* non-crystalline tantalum-oxygen (28.6 at.% Ta and 71.4 at.% O), Ga-on-Ta substitution: HSE06 (remark: this method failed its lab check; a learned potential made the glass) σ[ε(0/-1)] over sites, level referenced to the VBM 0.27 eV, σ[ε(-1/-2)] over sites, level referenced to the VBM 0.20 eV, σ[ε(0/-2)] over sites, level referenced to the VBM 0.19 eV